With MS-B86bl, we obtain for CoPt [Pnma] a cell volume (8 atoms) of 105.5 Å³.
With r²SCAN+SOC, we obtain for Ga4PNSb2 [Amm2] a cell volume (16 atoms) of 346.1 Å³.